First-principles data

With HSE06 + SOC, we obtain for free carriers (electrons) in Sr3GaN3 [P63/m, hexagonal] a S at carrier concentration 1e+18 cm⁻³ and T = 600 K of -411 uV/K, a S at carrier concentration 1e+19 cm⁻³ and T = 600 K of -220 uV/K and a S at carrier concentration 1e+20 cm⁻³ and T = 600 K of -75 uV/K.
Calculations on Y6AsPTe4 [P21/m, monoclinic] (2 + 2 superlattice) with DFT-r2SCAN yield a volume of 27.4 Å³/atom.
Calculations on CrFe2Rh [Pmm2, orthorhombic] with DFT-r2SCAN yield a real part of the dielectric constant at a wavelength of 633 nm of -0.69 and an imaginary permittivity ε″ at 633 nm of 30.
Calculations on YAu5 [P-62m, hexagonal] with DFT-r2SCAN yield a volume of 19.1 Å³/atom.
With DFT-r2SCAN, we obtain for ScGeNbO6 [P42nm, tetragonal] a static relative permittivity of 28.5.
Calculations on K4Be4AsP3 [Imm2, orthorhombic] with DFT (LDA) yield a calculated energy gap of 0.76 eV.
With MS1, we obtain for Si4CGe3 [P3m1, trigonal] a D(E) averaged from about 0.2 eV below to about 0.2 eV above EF of 0.077 states/eV per atom.
Calculations on NaMnSi2O6 [C2/c] with r2SCAN+U yield an avg. spin mag. moment per Mn (own + induced) of 4 Bohr magnetons.